Calculated properties

Compound & Space group & Theory & E$_{hull}$ [meV atom⁻¹] & Cohesive energy E$_c$ [eV atom⁻¹] & Crystal density [g/cm3] & ΔE$_f$ with SOC [eV atom⁻¹] \\
\hline
AgTlRbF$_3$ & P2$_1$/m & r2SCAN meta-GGA & 48 & 3.37 & 6.92 & -1.963 \\